Simulation summary

At the r2SCAN level, orthorhombic Rb2Na2MgZn3As4 (No. 42) (remark: without LO-TO splitting) shows a highest phonon wavenumber at q = 0 (without LO–TO splitting) of 304 cm^-1.
According to PBEsol, monoclinic TaW2Ti4Cu2 (No. 12) (remark: without LO-TO splitting) has a highest phonon wavenumber at q = 0 (without LO–TO splitting) of 291 cm^-1.
At the PBEsol level, tetragonal HfAu2Cu (No. 123) (remark: without LO-TO splitting) shows a highest phonon wavenumber at q = 0 (without LO–TO splitting) of 171 cm^-1.
According to PBEsol, tetragonal ZrNiZnSi2 (No. 119) (remark: without LO-TO splitting) has a highest phonon wavenumber at q = 0 (without LO–TO splitting) of 532 cm^-1.
At the PBEsol level, rhombohedral Sc4In3N7 (No. 160) (uniaxial ε_[0001] = -4.5%, ε_⊥ = 0) (remark: without LO-TO splitting) shows a highest phonon wavenumber at q = 0 (without LO–TO splitting) of 649 cm^-1.
At the r²SCAN+U level, orthorhombic GdVO3 (No. 62) (remark: without LO-TO splitting) shows a highest phonon wavenumber at q = 0 (without LO–TO splitting) of 661 cm^-1.
According to MACE-MPA-0 (machine-learned potential), tetragonal CaFeCoP2 (No. 119) (at the lattice parameters of BaFeCoP2) (remark: without LO-TO splitting) has a highest phonon wavenumber at q = 0 (without LO–TO splitting) of 337 cm^-1.
At the r2SCAN level, Pd2Co3In3 (P-62m) (remark: without LO-TO splitting) shows a highest phonon wavenumber at q = 0 (without LO–TO splitting) of 273 cm^-1.
At the PBEsol level, tetragonal Ag2GaBO4 (No. 82) (+1.5% (001) biaxial strain) (remark: without LO-TO splitting) shows a highest phonon wavenumber at q = 0 (without LO–TO splitting) of 851 cm^-1.
According to SevenNet-l3i5 (machine-learned potential), Ta5VCoSb (Pmm2) (remark: without LO-TO splitting) has a highest phonon wavenumber at q = 0 (without LO–TO splitting) of 244 cm^-1.
According to r2SCAN, cubic Rb4NaHg3F12 (No. 229) (remark: has imaginary modes; without LO-TO splitting) has a highest phonon wavenumber at q = 0 (without LO–TO splitting) of 426 cm^-1.
According to r2SCAN, tetragonal Hf3Zr4TiO16 (No. 119) (remark: without LO-TO splitting) has a highest phonon wavenumber at q = 0 (without LO–TO splitting) of 760 cm^-1.